Calculated properties

[PBEsol] NbNi [P4/mmm, No. 123]: cell volume = 27.58 Å³, number of atoms in the cell = 2
[MACE-MPA-0+D3(BJ) (machine-learned potential)] TiS3 [Cmcm]: cell volume (Z = 4) = 290.5 Å³, volume per atom = 18.16 Å³
[PBEsol] LaNiAl [P-62m, No. 189]: cell volume (9 atoms) = 174.1 Å³
[CHGNet 0.3.0 (machine-learned potential)] Sn2MnO4 [P42/mbc, No. 135] (remark: not the ground state): cell volume (Z = 4) = 422.7 Å³, volume per atom = 15.10 Å³
[r2SCAN] CsRe2P2 [I4/mmm, No. 139]: cell volume (10 atoms) = 226.3 Å³, volume per atom = 22.63 Å³
[r2SCAN+rVV10] Y2TeS [R3m, No. 160]: cell volume (hexagonal axes, 12 atoms) = 296.6 Å³
[r2SCAN] KTi2F6 [Fm-3m]: cell volume (36 atoms) = 532.8 Å³
[r2SCAN] ThPO3F3 [Cc]: cell volume (32 atoms) = 574.4 Å³, volume per atom = 17.95 Å³
[r2SCAN] NaLi2NpCl6 [R3]: cell volume (hexagonal axes) = 714.9 Å³, number of formula units Z = 3, volume per atom = 23.83 Å³
[LDA] bcc molybdenum: cell volume = 30.34 Å³, number of atoms in the cell = 2
[r2SCAN] Hf3SiB4 [P-6m2, No. 187]: cell volume = 95.28 Å³, number of formula units Z = 1
[HSE06] CdAgBi [P63mc, No. 186]: cell volume (Z = 2) = 154.2 Å³, volume per atom = 25.69 Å³